First-principles data

r²SCAN run on amorphous Fe60P24B10Ta6 (remark: a learned potential made the glass; this method failed its lab check) finished: vibrational thermal conductivity at 300 K = 0.67 W/(m K)
r²SCAN run on Fe₇₆Y₈B₁₆ metallic glass (at.%) (remark: a learned potential made the glass; this method failed its lab check) finished: vibrational thermal conductivity at 300 K = 0.76 W/(m K)
r²SCAN run on Fe₆₄Hf₉B₂₇ metallic glass (at.%) (remark: a learned potential made the glass; this method failed its lab check) finished: vibrational thermal conductivity at 300 K = 0.67 W/(m K)
r²SCAN run on Fe₆₄Zr₁₇Si₁₉ metallic glass (at.%) (remark: a learned potential made the glass; this method failed its lab check) finished: vibrational thermal conductivity at 300 K = 0.70 W/(m K)
r²SCAN run on Co₆₈Fe₁₈Sc₅B₉ metallic glass (at.%) (remark: a learned potential made the glass; this method failed its lab check) finished: vibrational thermal conductivity at 300 K = 0.91 W/(m K)